Calculated properties

1. Ga2SnTe (gallium tin telluride) in P-4m2, No. 115: HSE06 total spin moment 0.00 μB/formula unit
2. Ca2Rh3Si in R-3m: r²SCAN magnetic moment per formula unit 0.00 μB